Calculated properties

CdSn2O3 (C2/m) | PET-OMAD-S (machine-learned potential) | conventional cell volume (Z = 4) 422.8 Å³ | volume per atom 17.62 Å³